Computed values

crystal; symmetry; method; highest pure quadrupole resonance frequency of bismuth-209 [MHz]
GaBiCl6; P1, no. 1; r²SCAN+rVV10; 102.4